crystal, symmetry, case, functional, result
TbPdGa₂, Cmcm, -, r²SCAN, ε2 at 3 eV excluding the intraband (Drude) term 11; ε2 at 5 eV excluding the intraband (Drude) term 10
spinel HgAl₂S₄, -, calculated at 600 K, r²SCAN, frequency at 50% cumulative lattice thermal conductivity 61 1/cm; frequency at 90% cumulative lattice thermal conductivity 233 1/cm
AgPtF₅, C2/c, "(010) slab, 2 F termination above Ag, from the bulk band edges", r²SCAN, surface electron affinity 6.69 eV
BaFeAsF, P4/nmm, -, r²SCAN, me* (∥ ab) 0.64 m_e; electron effective mass along the c axis 5.7 m_e
MgZnSe2, R3m, +2.4% biaxial strain in the (10-10) plane, LDA, hole conductivity effective mass (directional harmonic mean) 0.314 m_e
Ba₆P₂NBr₃, C2/m, -, r2SCAN+rVV10, Br 4p electron count per atom (filled states) 5.7; mean energy of the filled bromine 4p states measured from the valence band edge -4.07 eV
Ba₂Bi₂O₇, C2/m, (010)-plane biaxial strain: -1.2%, HSE, theoretical Eg^dir 2.847 eV
Sc₂ZrSnC, P4/mmm, -, r²SCAN, Sc 3d electron count per atom (filled states) 1.9; centre of gravity of the occupied Sc 3d states with respect to the Fermi energy -2.44 eV; Zr 4d electron count per atom (filled states) 3.1; centre of gravity of the occupied Zr 4d states with respect to the Fermi energy -2.59 eV; Sn 5s electron count per atom (filled states) 1.4; centre of gravity of the occupied Sn 5s states with respect to the Fermi energy -8.33 eV
pseudobrookite Fe₂TiO₅, -, calculated at 600 K, r2SCAN+U, median phonon mean free path for heat conduction 35 nm; v_median of heat-carrying phonons 3.8 km s⁻¹; median relaxation time τ of the heat carriers 6.2 ps
CsNa2Sb, R3m, -, HSE, V/N 43.1 Å3/atom
ordered HfS₁.₅Te₀.₅, C2/m, uniaxial strain ε = +1% along [010], r2SCAN+D3(BJ), longest Hf–X distance (X = first-shell neighbor) 2.558 Å; mean transverse strain ε_trans -0.196 %
Ba₃Lu₄O₉, R32, -, r²SCAN, E_form -3.48 eV/atom